GdDySe2I2 [Pmm2] by r2SCAN+rVV10 → total magnetization excluding the 4f moments of dysprosium 0.00 μB per formula unit